First-principles data

TiV2O7 (Pa-3, no. 205), gap: HSE06 / the Bethe-Salpeter equation (on r²SCAN's bands) / Eb^BSE (lowest singlet exciton): 0.542 eV / first bright exciton energy above S1: 225 meV / energy of the first non-dark singlet exciton relative to the lowest singlet: 206 meV